Calculated properties

A15 V3Ir by PBEsol+DMFT at 600 K with a fixed double counting -> magnetic ions' share of the states at the poorer edge of the gap by DMFT, taken as 0 if there is no gap or a wide band sets it 0.00 %, electronic heat capacity coefficient by DMFT 7.76 mJ/(mol K²)
Ni5Pt2 (C2/m) by r²SCAN+DMFT at 600 K with a fixed double counting -> magnetic ions' share of the states at the poorer edge of the gap by DMFT, taken as 0 if there is no gap or a wide band sets it 0.00 %, electronic heat capacity coefficient by DMFT 58.1 mJ/(mol K²)
TiVGaC (P-3m1) by PBEsol+DMFT at 600 K with a fixed double counting -> magnetic ions' share of the states at the poorer edge of the gap by DMFT, taken as 0 if there is no gap or a wide band sets it 0.00 %, electronic heat capacity coefficient by DMFT 4 mJ/(mol K²)
Ti5Co6Ni2Cu2In5 (I-4m2), double counting: fixed, bands: r2scan, kelvin: 600 by r²SCAN+DMFT at 600 K with a fixed double counting -> magnetic ions' share of the states at the poorer edge of the gap by DMFT, taken as 0 if there is no gap or a wide band sets it 0.00 %, electronic heat capacity coefficient by DMFT 70 mJ/(mol K²)